| formula | space group | case | functional | remark | E_vac − E_CBM [eV] |
|---|---|---|---|---|---|
| CsDyZnSe3 | #63 | (130) face, terminated by Zn over Cs, from the bulk band edges | r²SCAN+rVV10 | 4f levels left out | 2.4 |